crystal  space group  theory  unit cell volume [Å³]  number of atoms in the cell
trigonal As1 Sb1 Ti1 Zr1  P$\bar{3}$m1  r²SCAN  166.2  8